First-principles data

crystal, symmetry, method, result
AuTiF6, P-1, r2SCAN+U+rVV10, per-atom electron population of the occupied Au(5d) states 9.1; normalized first moment of the occupied Au 5d projected density of states about the VBM -1.98 eV; per-atom electron population of the occupied Ti(3d) states 1.7; normalized first moment of the occupied Ti 3d projected density of states about the VBM -4.60 eV; per-atom electron population of the occupied F(2p) states 5.5; normalized first moment of the occupied F 2p projected density of states about the VBM -3.76 eV
Tl2Co3F8, C2/m, r2SCAN+U+rVV10, per-atom electron population of the occupied Tl(6s) states 1.9; normalized first moment of the occupied Tl 6s projected density of states about the VBM -2.82 eV; per-atom electron population of the occupied Tl(6p) states 0.4; normalized first moment of the occupied Tl 6p projected density of states about the VBM -3.90 eV; per-atom electron population of the occupied Co(3d) states 7.1; normalized first moment of the occupied Co 3d projected density of states about the VBM -2.40 eV
CaNiPd3O8, R-3m, r2SCAN+U, per-atom electron population of the occupied Ni(3d) states 8.2; normalized first moment of the occupied Ni 3d projected density of states about the VBM -2.28 eV; per-atom electron population of the occupied Pd(4d) states 7.9; normalized first moment of the occupied Pd 4d projected density of states about the VBM -3.75 eV; per-atom electron population of the occupied O(2p) states 4.9; normalized first moment of the occupied O 2p projected density of states about the VBM -3.06 eV
Ca2Pd3Ga4Si, P-4m2, DFT (r2SCAN), per-atom electron population of the occupied Si(3p) states 2.9; occupied Si 3p band center relative to the Fermi level -3.75 eV